At the DFT-r2SCAN level, K2BiF8 (space group C2/m) shows an electron effective mass for density of states calculations of 20 m0, an effective DOS N_c (T = 300 K) of 2.2e+21 cm^-3, a ΔE to next CB (same spin) of 0.01 eV, an energy separation to the opposite-spin conduction band minimum of 0.07 eV, a hole DOS mass m_dh of 21 m0 and a N_v at 300 K of 2.4e+21 cm^-3. According to r2SCAN+U, SrGeVO5 (space group C2/c) has an electron effective mass for density of states calculations of 3.5 m0, an effective DOS N_c (T = 300 K) of 1.6e+20 cm^-3, a ΔE to next CB (same spin) of 0.00 eV, a hole effective mass m_p* of 6.1 m0, a hole DOS mass m_dh of 5.7 m0 and a N_v at 300 K of 3.4e+20 cm^-3. At the r2SCAN+rVV10 level, the radium plutonium bromide RaPuBr6 (space group R-3) shows an electron effective mass for density of states calculations of 5.6 m0, an effective DOS N_c (T = 300 K) of 3.3e+20 cm^-3, a ΔE to next CB (same spin) of 0.22 eV, an energy separation to the opposite-spin conduction band minimum of 1.17 eV, a hole effective mass m_p* of 5.6 m0 and a hole DOS mass m_dh of 6.3 m0. According to r2SCAN+rVV10, the potassium thallium rhenium bromide KTlReBr6 (space group P-31c) has an electron effective mass for density of states calculations of 14 m0, an effective DOS N_c (T = 300 K) of 1.3e+21 cm^-3, a ΔE to next CB (same spin) of 0.00 eV, a hole effective mass m_p* of 3.5 m0, a hole DOS mass m_dh of 5.6 m0 and a N_v at 300 K of 3.3e+20 cm^-3. At the DFT-r2SCAN level, rhombohedral barium bismuth oxide (space group R-3) shows an electron effective mass for density of states calculations of 0.58 m0, an effective DOS N_c (T = 300 K) of 1.1e+19 cm^-3, an E_CB2 − E_CB1 of 4.19 eV, a hole effective mass m_p* of 0.67 m0, a hole DOS mass m_dh of 4.0 m0 and a N_v at 300 K of 2e+20 cm^-3. According to DFT-r2SCAN, Na2USiO6 (space group I4_1/acd) has an electron effective mass for density of states calculations of 47 m0, an effective DOS N_c (T = 300 K) of 8.1e+21 cm^-3, an E_CB2 − E_CB1 of 0.00 eV, a hole effective mass m_p* of 7.3 m0, a hole DOS mass m_dh of 8.4 m0 and a N_v at 300 K of 6.1e+20 cm^-3. According to r2SCAN+rVV10, C12H10CdN6O3 (space group P-1) has an electron effective mass for density of states calculations of 7.0 m0, an effective DOS N_c (T = 300 K) of 4.7e+20 cm^-3, an E_CB2 − E_CB1 of 0.01 eV, a hole effective mass m_p* of 16 m0, a hole DOS mass m_dh of 12 m0 and a N_v at 300 K of 1e+21 cm^-3. At the DFT-r2SCAN level, Rb2SbOF5 (space group I4mm) shows an electron effective mass for density of states calculations of 0.76 m0, an effective DOS N_c (T = 300 K) of 1.7e+19 cm^-3, an E_CB2 − E_CB1 of 3.67 eV, a hole effective mass m_p* of 6.6 m0, a hole DOS mass m_dh of 19 m0 and a N_v at 300 K of 2.1e+21 cm^-3. According to r2SCAN+U, the strontium titanium vanadium oxide Sr3Ti2VO8 (space group P-3m1) has an electron effective mass for density of states calculations of 0.66 m0, an effective DOS N_c (T = 300 K) of 1.4e+19 cm^-3, a ΔE to next CB (same spin) of 0.19 eV, a hole effective mass m_p* of 5.0 m0, a hole DOS mass m_dh of 10 m0 and a N_v at 300 K of 7.9e+20 cm^-3. At the r2SCAN+rVV10 level, (NH4)2OsBr6 (space group I4/mmm) shows an electron effective mass for density of states calculations of 5.9 m0, an effective DOS N_c (T = 300 K) of 3.6e+20 cm^-3, a ΔE to next CB (same spin) of 0.00 eV, a hole effective mass m_p* of 2.0 m0, a hole DOS mass m_dh of 3.1 m0 and a N_v at 300 K of 1.4e+20 cm^-3. At the r2SCAN+rVV10 level, C14H24AuKN2O6S2 (space group P-1) shows an electron effective mass for density of states calculations of 2.9 m0, an effective DOS N_c (T = 300 K) of 1.2e+20 cm^-3, an E_CB2 − E_CB1 of 0.57 eV, a hole effective mass m_p* of 21 m0, a hole DOS mass m_dh of 14 m0 and a N_v at 300 K of 1.3e+21 cm^-3. At the r2SCAN+rVV10 level, C4H4Br2CuN8O6 (space group P2_1/c) shows an electron effective mass for density of states calculations of 12 m0, an effective DOS N_c (T = 300 K) of 1.1e+21 cm^-3, a ΔE to next CB (same spin) of 0.00 eV, an energy separation to the opposite-spin conduction band minimum of 0.09 eV, a hole effective mass m_p* of 12 m0 and a hole DOS mass m_dh of 5.8 m0.